Calculated properties

Crystal, Space group, Method, Result
rubidium copper vanadium telluride (Rb2Cu2VTe4), C222, r2SCAN+rVV10, DOS at the Fermi level (SOC included) 0.29 per eV per atom
Co7Ga3 intermetallic, C2/m, r²SCAN, 44 component of the elastic stiffness tensor in Voigt notation 59.2 GPa; 55 component of the elastic stiffness tensor in Voigt notation 107 GPa; 66 component of the elastic stiffness tensor in Voigt notation 122 GPa; 15 component of the elastic stiffness tensor in Voigt notation 45.4 GPa; 25 component of the elastic stiffness tensor in Voigt notation -25.0 GPa; 35 component of the elastic stiffness tensor in Voigt notation -17.4 GPa